According to r2SCAN+U, Gd3FeO6 [Cmc21] has a unit cell volume of 556.4 Å³ and a number of atoms in the cell of 40.

According to MACE-MPA-0 (machine-learned potential), NaPb [P4/mmm] has a unit cell volume of 58.39 Å³ and a number of formula units Z of 1.

At the r2SCAN meta-GGA level, NiSi3 [R-3m] shows a unit cell volume (hexagonal axes, Z = 6) of 377.3 Å³.

According to r2SCAN meta-GGA, PdPtSi [Pm] has a unit cell volume of 129.4 Å³ and a number of formula units Z of 3.

At the DFT (PBEsol) level, CdPbSe2 [R-3m] shows a unit cell volume (hexagonal axes) of 303.1 Å³, a number of formula units Z of 3 and a volume per atom of 25.26 Å³.

At the r2SCAN+rVV10 level, Ti4CBi2 [Pmma] shows a unit cell volume of 251.0 Å³ and a number of formula units Z of 2.

At the r2SCAN meta-GGA level, LaSb2Te [Cmcm] shows a unit cell volume of 513.9 Å³ and a number of formula units Z of 4.

At the PET-MAD-S 1.6 (machine-learned potential) level, Sc3InAl2N6 [Amm2] shows a unit cell volume of 297.9 Å³ and a number of formula units Z of 2.

At the r2SCAN meta-GGA level, Ga2B2NAs3 [Amm2] shows a unit cell volume (Z = 2) of 247.7 Å³.

According to CHGNet 0.3.0 (machine-learned potential), BaCoNi3O8 [R-3m] has a unit cell volume (hexagonal axes) of 527.0 Å³ and a number of atoms in the cell of 39.

At the SevenNet-l3i5 (machine-learned potential) level, FeRu2Co3Ga6 [C2/m] shows a unit cell volume (24 atoms) of 310.3 Å³.

According to SevenNet-0 (machine-learned potential), EuAgSeF [P4/nmm] has a unit cell volume of 161.7 Å³, a number of formula units Z of 2 and a volume per atom of 20.22 Å³.

At the DFT (PBEsol) level, IrPtNiAl3 [P4mm] shows a unit cell volume (Z = 1) of 78.90 Å³.

At the HSE06 hybrid DFT level, Ba3InN [Pm-3m] shows a unit cell volume (Z = 1) of 175.0 Å³.

At the PET-OMAD-S (machine-learned potential) level, silicon(IV) oxide [I4/mmm] shows a unit cell volume (24 atoms) of 423.8 Å³.

According to r2SCANh, Ba2GeS4 [Pnma] has a unit cell volume of 769.4 Å³, a number of atoms in the cell of 28 and a volume per atom of 27.48 Å³.